Computed values

* melt-quenched amorphous SiC:H (22 at.% Si, 67 at.% C and 11 at.% H, mass density 2.117 g cm⁻³): r²SCAN+rVV10 (remark: a learned potential made the glass; this method failed its lab check; its conductivities tend to be low) harmonic (Allen-Feldman) thermal conductivity at 600 K 1.20 W/mK
* melt-quenched amorphous GeSiTeSe (atomic ratio Ge:Si:Te:Se = 28:17:29:26): r²SCAN+rVV10 (remark: a learned potential made the glass; this method failed its lab check; its conductivities tend to be low) harmonic (Allen-Feldman) thermal conductivity at 600 K 0.147 W/mK
* melt-quenched amorphous GeSeS (atomic ratio Ge:Se:S = 32:43:25): r²SCAN+rVV10 (remark: a learned potential made the glass; this method failed its lab check; its conductivities tend to be low) harmonic (Allen-Feldman) thermal conductivity at 600 K 0.157 W/mK
* melt-quenched amorphous GeSbSe (atomic ratio Ge:Sb:Se = 21:25:54): r²SCAN+rVV10 (remark: a learned potential made the glass; this method failed its lab check; its conductivities tend to be low) harmonic (Allen-Feldman) thermal conductivity at 100 K 0.144 W/mK, harmonic (Allen-Feldman) thermal conductivity at 150 K 0.153 W/mK, harmonic (Allen-Feldman) thermal conductivity at 200 K 0.157 W/mK, harmonic (Allen-Feldman) thermal conductivity at 250 K 0.159 W/mK, harmonic (Allen-Feldman) thermal conductivity at 400 K 0.161 W/mK, harmonic (Allen-Feldman) thermal conductivity at 500 K 0.161 W/mK
* amorphous La70Al15Zr10Hf5 oxide: r²SCAN+rVV10 (remark: a learned potential made the glass; this method failed its lab check; its conductivities tend to be low) harmonic (Allen-Feldman) thermal conductivity at 100 K 0.421 W/mK, harmonic (Allen-Feldman) thermal conductivity at 150 K 0.559 W/mK, harmonic (Allen-Feldman) thermal conductivity at 200 K 0.650 W/mK, harmonic (Allen-Feldman) thermal conductivity at 250 K 0.710 W/mK, harmonic (Allen-Feldman) thermal conductivity at 400 K 0.797 W/mK, harmonic (Allen-Feldman) thermal conductivity at 500 K 0.822 W/mK
* melt-quenched amorphous BC (mass density 2.099 g cm⁻³): r²SCAN+rVV10 (remark: a learned potential made the glass; this method failed its lab check; its conductivities tend to be low) harmonic (Allen-Feldman) thermal conductivity at 600 K 2.31 W/mK
* melt-quenched amorphous Hf$_{38.1}$O$_{33.4}$N$_{28.5}$: r²SCAN+rVV10 (remark: a learned potential made the glass; this method failed its lab check; its conductivities tend to be low) harmonic (Allen-Feldman) thermal conductivity at 100 K 0.396 W/mK, harmonic (Allen-Feldman) thermal conductivity at 150 K 0.530 W/mK, harmonic (Allen-Feldman) thermal conductivity at 200 K 0.636 W/mK, harmonic (Allen-Feldman) thermal conductivity at 250 K 0.715 W/mK, harmonic (Allen-Feldman) thermal conductivity at 400 K 0.846 W/mK, harmonic (Allen-Feldman) thermal conductivity at 500 K 0.888 W/mK
* melt-quenched amorphous GeSbSe (atomic ratio Ge:Sb:Se = 19:27:54): r²SCAN+rVV10 (remark: a learned potential made the glass; this method failed its lab check; its conductivities tend to be low) harmonic (Allen-Feldman) thermal conductivity at 100 K 0.147 W/mK, harmonic (Allen-Feldman) thermal conductivity at 150 K 0.156 W/mK, harmonic (Allen-Feldman) thermal conductivity at 200 K 0.159 W/mK, harmonic (Allen-Feldman) thermal conductivity at 250 K 0.161 W/mK, harmonic (Allen-Feldman) thermal conductivity at 400 K 0.163 W/mK, harmonic (Allen-Feldman) thermal conductivity at 500 K 0.163 W/mK
* melt-quenched amorphous Zn$_{20.4}$Si$_{12.5}$In$_{8.7}$O$_{58.4}$: r²SCAN+rVV10 (remark: a learned potential made the glass; this method failed its lab check; its conductivities tend to be low) harmonic (Allen-Feldman) thermal conductivity at 100 K 0.395 W/mK, harmonic (Allen-Feldman) thermal conductivity at 150 K 0.500 W/mK, harmonic (Allen-Feldman) thermal conductivity at 200 K 0.568 W/mK, harmonic (Allen-Feldman) thermal conductivity at 250 K 0.615 W/mK, harmonic (Allen-Feldman) thermal conductivity at 400 K 0.692 W/mK, harmonic (Allen-Feldman) thermal conductivity at 500 K 0.718 W/mK
* melt-quenched amorphous AsSeS (atomic ratio As:Se:S = 33:43:24): r²SCAN+rVV10 (remark: a learned potential made the glass; this method failed its lab check; its conductivities tend to be low) harmonic (Allen-Feldman) thermal conductivity at 600 K 0.150 W/mK
* melt-quenched amorphous Zr$_{20.8}$Al$_{15.1}$O$_{64.2}$: r²SCAN+rVV10 (remark: a learned potential made the glass; this method failed its lab check; its conductivities tend to be low) harmonic (Allen-Feldman) thermal conductivity at 100 K 0.464 W/mK, harmonic (Allen-Feldman) thermal conductivity at 150 K 0.685 W/mK, harmonic (Allen-Feldman) thermal conductivity at 200 K 0.849 W/mK, harmonic (Allen-Feldman) thermal conductivity at 250 K 0.968 W/mK, harmonic (Allen-Feldman) thermal conductivity at 400 K 1.16 W/mK, harmonic (Allen-Feldman) thermal conductivity at 500 K 1.22 W/mK
* amorphous Ge16Se84: r²SCAN+rVV10 (remark: a learned potential made the glass; this method failed its lab check; its conductivities tend to be low) harmonic (Allen-Feldman) thermal conductivity at 100 K 0.118 W/mK, harmonic (Allen-Feldman) thermal conductivity at 150 K 0.125 W/mK, harmonic (Allen-Feldman) thermal conductivity at 200 K 0.127 W/mK, harmonic (Allen-Feldman) thermal conductivity at 250 K 0.129 W/mK, harmonic (Allen-Feldman) thermal conductivity at 400 K 0.131 W/mK, harmonic (Allen-Feldman) thermal conductivity at 500 K 0.131 W/mK
* amorphous Si78Zr22 oxynitride with 35% N: r²SCAN+rVV10 (remark: a learned potential made the glass; this method failed its lab check; its conductivities tend to be low) harmonic (Allen-Feldman) thermal conductivity at 100 K 0.391 W/mK, harmonic (Allen-Feldman) thermal conductivity at 150 K 0.563 W/mK, harmonic (Allen-Feldman) thermal conductivity at 200 K 0.689 W/mK, harmonic (Allen-Feldman) thermal conductivity at 250 K 0.783 W/mK, harmonic (Allen-Feldman) thermal conductivity at 400 K 0.955 W/mK, harmonic (Allen-Feldman) thermal conductivity at 500 K 1.02 W/mK
* amorphous Ti50Hf25La25 oxide: r²SCAN+rVV10 (remark: a learned potential made the glass; this method failed its lab check; its conductivities tend to be low) harmonic (Allen-Feldman) thermal conductivity at 100 K 0.395 W/mK, harmonic (Allen-Feldman) thermal conductivity at 150 K 0.561 W/mK, harmonic (Allen-Feldman) thermal conductivity at 200 K 0.686 W/mK, harmonic (Allen-Feldman) thermal conductivity at 250 K 0.777 W/mK, harmonic (Allen-Feldman) thermal conductivity at 400 K 0.927 W/mK, harmonic (Allen-Feldman) thermal conductivity at 500 K 0.974 W/mK
* melt-quenched amorphous GeSbS (atomic ratio Ge:Sb:S = 39:23:38): r²SCAN+rVV10 (remark: a learned potential made the glass; this method failed its lab check; its conductivities tend to be low) harmonic (Allen-Feldman) thermal conductivity at 100 K 0.174 W/mK, harmonic (Allen-Feldman) thermal conductivity at 150 K 0.188 W/mK, harmonic (Allen-Feldman) thermal conductivity at 200 K 0.195 W/mK, harmonic (Allen-Feldman) thermal conductivity at 250 K 0.198 W/mK, harmonic (Allen-Feldman) thermal conductivity at 400 K 0.202 W/mK, harmonic (Allen-Feldman) thermal conductivity at 500 K 0.203 W/mK
* melt-quenched amorphous Sn$_{28.6}$Zn$_{7.1}$O$_{64.3}$: r²SCAN+rVV10 (remark: a learned potential made the glass; this method failed its lab check; its conductivities tend to be low) harmonic (Allen-Feldman) thermal conductivity at 600 K 0.936 W/mK
* amorphous Hf55Ta27Si18 oxide: r²SCAN+rVV10 (remark: a learned potential made the glass; this method failed its lab check; its conductivities tend to be low) harmonic (Allen-Feldman) thermal conductivity at 600 K 0.804 W/mK
* melt-quenched amorphous GeSbSeS (atomic ratio Ge:Sb:Se:S = 10:28:42:20): r²SCAN+rVV10 (remark: a learned potential made the glass; this method failed its lab check; its conductivities tend to be low) harmonic (Allen-Feldman) thermal conductivity at 600 K 0.161 W/mK
* melt-quenched amorphous GeAsPSe (atomic ratio Ge:As:P:Se = 16:9:7:68): r²SCAN+rVV10 (remark: a learned potential made the glass; this method failed its lab check; its conductivities tend to be low) harmonic (Allen-Feldman) thermal conductivity at 600 K 0.144 W/mK
* melt-quenched amorphous Ga$_{26.6}$Zn$_{13.5}$Sn$_{2.1}$O$_{57.7}$: r²SCAN+rVV10 (remark: a learned potential made the glass; this method failed its lab check; its conductivities tend to be low) harmonic (Allen-Feldman) thermal conductivity at 600 K 0.913 W/mK
* melt-quenched amorphous GeTeSe (atomic ratio Ge:Te:Se = 35:35:30): r²SCAN+rVV10 (remark: a learned potential made the glass; this method failed its lab check; its conductivities tend to be low) harmonic (Allen-Feldman) thermal conductivity at 100 K 0.128 W/mK, harmonic (Allen-Feldman) thermal conductivity at 150 K 0.134 W/mK, harmonic (Allen-Feldman) thermal conductivity at 200 K 0.137 W/mK, harmonic (Allen-Feldman) thermal conductivity at 250 K 0.138 W/mK, harmonic (Allen-Feldman) thermal conductivity at 400 K 0.139 W/mK, harmonic (Allen-Feldman) thermal conductivity at 500 K 0.140 W/mK
* melt-quenched amorphous Si$_{35.2}$Ca$_{4.8}$O$_{29.4}$N$_{30.6}$: r²SCAN+rVV10 (remark: a learned potential made the glass; this method failed its lab check; its conductivities tend to be low) harmonic (Allen-Feldman) thermal conductivity at 100 K 0.438 W/mK, harmonic (Allen-Feldman) thermal conductivity at 150 K 0.659 W/mK, harmonic (Allen-Feldman) thermal conductivity at 200 K 0.823 W/mK, harmonic (Allen-Feldman) thermal conductivity at 250 K 0.944 W/mK, harmonic (Allen-Feldman) thermal conductivity at 400 K 1.16 W/mK, harmonic (Allen-Feldman) thermal conductivity at 500 K 1.24 W/mK
* melt-quenched amorphous Zn$_{17.7}$Sn$_{8.9}$In$_{6.6}$W$_{5.4}$O$_{61.5}$: r²SCAN+rVV10 (remark: a learned potential made the glass; this method failed its lab check; its conductivities tend to be low) harmonic (Allen-Feldman) thermal conductivity at 100 K 0.411 W/mK, harmonic (Allen-Feldman) thermal conductivity at 150 K 0.533 W/mK, harmonic (Allen-Feldman) thermal conductivity at 200 K 0.615 W/mK, harmonic (Allen-Feldman) thermal conductivity at 250 K 0.671 W/mK, harmonic (Allen-Feldman) thermal conductivity at 400 K 0.758 W/mK, harmonic (Allen-Feldman) thermal conductivity at 500 K 0.784 W/mK
* melt-quenched amorphous Sn$_{20.3}$Zn$_{11.7}$Zr$_{3}$In$_{2.6}$O$_{62.3}$: r²SCAN+rVV10 (remark: a learned potential made the glass; this method failed its lab check; its conductivities tend to be low) harmonic (Allen-Feldman) thermal conductivity at 100 K 0.452 W/mK, harmonic (Allen-Feldman) thermal conductivity at 150 K 0.602 W/mK, harmonic (Allen-Feldman) thermal conductivity at 200 K 0.705 W/mK, harmonic (Allen-Feldman) thermal conductivity at 250 K 0.777 W/mK, harmonic (Allen-Feldman) thermal conductivity at 400 K 0.887 W/mK, harmonic (Allen-Feldman) thermal conductivity at 500 K 0.921 W/mK